Calculations on the (11-20) surface of SnSiGe2 [R3m] (6.2 Å film, hydrogen-capped) with LDA (remark: doubtful: it includes the strain energy of another functional's geometry) yield an E_surf with the bulk solid and H2 molecules as reference states of 0.216 J/m^2.